AM05 gives tetragonal PdO [P42/mmc] a unit-cell volume (4 atoms) of 49.92 Å³ and a volume per atom of 12.48 Å³.